DFT results

[PET-MAD-S 1.6 (machine-learned potential)] W2TeCrO12 in Pm: volume of the unit cell = 213.9 Å³, number of formula units Z = 1
[r²SCAN+D3(BJ)] AuNCO in Cmcm, #63: volume of the unit cell = 242.2 Å³, number of atoms in the cell = 16
[DFT-PBEsol] BeCd4Se5 in I-4: volume of the unit cell (20 atoms) = 506.8 Å³, volume per atom = 25.34 Å³
[r²SCAN+rVV10] C11H13Br2N3Ni in P-1, #2: volume of the unit cell (60 atoms) = 622.8 Å³
[DFT-PBEsol] Cu2Fe5Pd in Imm2, #44: volume of the unit cell = 189.0 Å³, number of atoms in the cell = 16
[DFT-r2SCAN] HfZrMoN2 in R3m, #160: volume of the unit cell (hexagonal axes) = 195.6 Å³, number of formula units Z = 3
[DFT-HSE06] Sr2V2O7 in C2/m: volume of the unit cell (22 atoms) = 365.3 Å³
[MEAM (force field)] L10 CoNi: volume of the unit cell = 22.03 Å³, number of formula units Z = 1, volume per atom = 11.01 Å³